First-principles data

Li2BaTa2O7 [I4/mmm]; DFT (r2SCAN); volume of the unit cell 289.0 Å³; number of formula units Z 2